First-principles data

- TlNp₂F₈ (C2/m): r2SCAN+U computed band gap in the presence of spin-orbit coupling 0.00 eV
- (GaₓAl₁₋ₓ)₂Se₃ (x = 0.875) (Cc), randomly substituted solid solution: HSE06 hybrid DFT computed band gap in the presence of spin-orbit coupling 2.15 eV, computed bowing constant of the band gap 0.40 eV
- Y4SnTe2Se (P2/m): HSE06 hybrid DFT computed band gap in the presence of spin-orbit coupling 0.00 eV
- BaSn₂Te₄ (I422): HSE06 hybrid DFT computed band gap in the presence of spin-orbit coupling 0.00 eV
- anti-ThCr2Si2-type Ho₂BiO₂: r2SCAN meta-GGA (remark: 4f levels left out) computed band gap in the presence of spin-orbit coupling 0.00 eV
- Au₃As (Pmmn): HSE06 hybrid DFT computed band gap in the presence of spin-orbit coupling 0.00 eV
- YPd6Sb4 (P-6m2): r2SCAN meta-GGA computed band gap in the presence of spin-orbit coupling 0.00 eV
- UNiGe (Pnma): r2SCAN meta-GGA computed band gap in the presence of spin-orbit coupling 0.00 eV
- GaTe₁₋ₓSₓ (x = 0.114) (P6₃/mmc), randomly substituted solid solution: HSE06 hybrid DFT computed band gap in the presence of spin-orbit coupling 1.00 eV, computed minimum vertical gap between the valence and conduction bands 1.47 eV, computed bowing constant of the band gap -0.26 eV
- TaRhIrPd (Pmmm): r2SCAN meta-GGA computed band gap in the presence of spin-orbit coupling 0.00 eV
- Ba₂CaAu (P4mm): r2SCAN meta-GGA computed band gap in the presence of spin-orbit coupling 0.00 eV
- Co₂RhPt₉ (P4/mmm): r2SCAN meta-GGA computed band gap in the presence of spin-orbit coupling 0.00 eV
- InH₂ (P1): HSE06 hybrid DFT computed band gap in the presence of spin-orbit coupling 0.00 eV
- BaAu₅Ga₂ (Pnma): r2SCAN meta-GGA computed band gap in the presence of spin-orbit coupling 0.00 eV
- Co₂PdTa₄S₁₂ (C2/m): r2SCAN+rVV10 computed band gap in the presence of spin-orbit coupling 0.00 eV
- Hf₆WSb₂ (P-62m): r2SCAN meta-GGA computed band gap in the presence of spin-orbit coupling 0.00 eV